- TaMn4Ru (No. 216): HISS volume of the unit cell 287.9 Å³, number of formula units Z 4
- Ca7La16BeSn8O48 (No. 1): HSE06 volume of the conventional unit cell (80 atoms) 1147 Å³
- Pt6Ga8Al (No. 148): r²SCAN volume of the conventional unit cell (hexagonal axes) 733.5 Å³, number of atoms in the cell 45
- CoNi (No. 62): PBEsol unit cell volume 83.20 Å³, number of atoms in the cell 8
- Ca2MgRh2 (No. 127): r²SCAN cell volume (Z = 2) 212.0 Å³
- U2IrGe2 (No. 12): r²SCAN unit-cell volume 422.8 Å³, number of formula units Z 4
- Si2C3 (No. 119): PBE conventional cell volume (Z = 4) 190.9 Å³
- CaIn2S4 (No. 66): PET-OMat-S (machine-learned potential) volume of the conventional unit cell 699.5 Å³, number of atoms in the cell 28
- Rb2BiCu3F11 (No. 8): r²SCAN+U conventional cell volume (34 atoms) 558.6 Å³
- RbSeO2F (P21/m): vdW-DF-cx unit-cell volume (Z = 2) 199.9 Å³
- HfSnO4 (No. 115): PBEsol conventional cell volume (Z = 1) 67.27 Å³, volume per atom 11.21 Å³
- BaCuAuP4 (No. 43): MACE-MPA-0 (machine-learned potential) cell volume 1261 Å³, number of atoms in the cell 56, volume per atom 22.52 Å³
- RbAuF4 (No. 140): r²SCAN unit cell volume (24 atoms) 455.0 Å³
- Ti6IrCu (No. 115): r²SCAN cell volume V 1242 Å³, number of formula units Z 10
- HfTaV (P3m1): r²SCAN (remark: doubtful) volume of the unit cell 55.17 Å³, number of formula units Z 1
- Li2AgAlN2 (No. 31): PET-MAD-S 1.6 (machine-learned potential) volume of the unit cell (12 atoms) 126.4 Å³